First-principles data

HSE06 gives amorphous (Al₂O₃)₀.₄₁₈(MgO)₀.₃₁₂(SiO₂)₀.₂₇ (remark: a learned potential made the glass) a calculated bandgap with tail states of 5.159 eV.